Computed values

## C15 ZrMn2
DFT (PBEsol) results
total magnetic moment: 1.35 μB/formula unit

## EuWO4 (#88)
DFT (r2SCAN) results
total magnetic moment: 7.00 μB/formula unit

## K3AcPu2S6 (#12)
r2SCAN+rVV10 results
total magnetic moment: 10.00 μB/formula unit

## Cs16MgHg7I8Br24 (Cm)
HSEsol results
total magnetic moment: 0.00 μB/formula unit

## FePd3Au (Cmcm)
r2SCAN+rVV10 results
remark: another spin order may be lower
total magnetic moment: 4.20 μB/formula unit

## MnCa4S5 (#187)
DFT (PBE) results
remark: another spin order may be lower
total magnetic moment: 5.0 μB/formula unit

## zircon-type ScVO4 (#141)
DFT (r2SCAN) results
total magnetic moment: 0.00 μB/formula unit

## ZrMnAs2 (#164)
DFT (r2SCAN) results
total magnetic moment: 0.00 μB/formula unit

## Pb2TiReO6 (#25)
r2SCAN+U results
total magnetic moment: 0.00 μB/formula unit

## La3VO6 (#36)
r2SCAN+U results
total magnetic moment: 2.0 μB/formula unit

## Ti2MnF9 (#164)
DFT (PBEsol) results
total magnetic moment: 6.0 μB/formula unit

## CaZnIn (#194)
DFT (r2SCAN) results
total magnetic moment: 0.00 μB/formula unit

## cubic Gd2O3
DFT (PBE) results
remark: other calculations of this phase find no net moment
total magnetic moment: 14.0 μB/formula unit

## V3OF11 (#4)
r2SCAN+U+rVV10 results
total magnetic moment: 0.00 μB/formula unit

## Ti8O15 (#12)
DFT (PBEsol) results
total magnetic moment: 0.00 μB/formula unit

## LaNiAsH (#156)
DFT (r2SCAN) results
total magnetic moment: 0.00 μB/formula unit